We ran r2SCAN with the coupling to phonons on Y2C2HBr (Cm) and found that its electronic specific heat coefficient γ calculated with r2SCAN is 7.89 mJ/(mol K²).
We ran revPBE on bismuth replacing tellurium (site 1 of 2) in SnGe2SeTe2 (Cm, #8) (substituted fraction x = 1/8) (remark: doubtful: it includes the strain energy of another functional's geometry) and found that its substitution energy E_sub is 1.12 eV.
When SrCa2I6 (C2/m, #12) is calculated with r2SCAN+rVV10, the ρ is 3.97 g/cc, the formation energy with respect to competing phases is 39 meV per atom and the cohesive energy of the solid is 3.52 eV/atom.
We ran DFT-HSE06 on CuZnBS3 (C2221, #20) and found that its net spin moment is 0.00 Bohr magnetons per atom.